Simulation summary

* Cr3Mg4O13 (P-43m): r²SCAN+U unit cell volume 537.2 Å³, number of formula units Z 1, volume per atom 26.86 Å³